When WSeS (space group Pnma) is calculated with r²SCAN+rVV10, the cell volume V is 237.7 Å³ and the number of formula units Z is 4.